{"compound": "InLi2", "space_group": "#63", "method": "DFT (r2SCAN)", "volume of the conventional unit cell [Å³]": 223.0, "number of formula units Z": 4, "volume per atom [Å³]": 18.58}
{"compound": "MoLu2O6", "space_group": "#15", "method": "DFT (r2SCAN)", "volume of the conventional unit cell (72 atoms) [Å³]": 877.0}
{"compound": "defect chalcopyrite Al2CdTe4", "method": "HSE06+D3", "volume of the conventional unit cell (Z = 2) [Å³]": 429.7}
{"compound": "SnCdS2", "space_group": "P4/mmm", "method": "DFT (r2SCAN)", "volume of the conventional unit cell [Å³]": 88.86, "number of atoms in the cell": 4}
{"compound": "MgPtSn", "space_group": "F-43m", "method": "rVV10", "volume of the conventional unit cell (12 atoms) [Å³]": 263.4}
{"compound": "Ga2AuZr", "space_group": "#123", "method": "PET-OMAD-S (machine-learned potential)", "volume of the conventional unit cell (4 atoms) [Å³]": 68.32}
{"compound": "NiPtCo6", "space_group": "#12", "method": "EAM (force field)", "volume of the conventional unit cell (16 atoms) [Å³]": 183.0}
{"compound": "Al2MgCaSi2N6", "space_group": "#1", "method": "DFT (r2SCAN)", "volume of the conventional unit cell (12 atoms) [Å³]": 133.7}
{"compound": "ZnCdMgTe3", "space_group": "#8", "method": "hybrid DFT (HSE06)", "volume of the conventional unit cell [Å³]": 391.4, "number of atoms in the cell": 12}
{"compound": "Ga3ZnLa", "space_group": "#107", "method": "PET-OMAD-S (machine-learned potential)", "volume of the conventional unit cell (10 atoms) [Å³]": 191.5}
{"compound": "Sn9Si2C", "space_group": "#156", "method": "MS-PBEl", "volume of the conventional unit cell [Å³]": 352.7, "number of atoms in the cell": 12}
{"compound": "Mo2Ti", "space_group": "#227", "method": "OFR2", "volume of the conventional unit cell (24 atoms) [Å³]": 398.0}
{"compound": "NaBTiO4", "space_group": "#82", "method": "DFT (PBEsol)", "volume of the conventional unit cell [Å³]": 177.8, "number of atoms in the cell": 14}
{"compound": "ZrHf2Sr2O8", "space_group": "#12", "method": "DFT (r2SCAN)", "volume of the conventional unit cell (Z = 2) [Å³]": 396.3}
{"compound": "ordered Mg0.5Cd0.5SiP2", "space_group": "#82", "method": "DFT (PBEsol)", "volume of the conventional unit cell [Å³]": 333.5, "number of atoms in the cell": 16}
{"compound": "RuCo2Zr3", "space_group": "#65", "method": "DFT (r2SCAN)", "volume of the conventional unit cell (Z = 2) [Å³]": 202.0}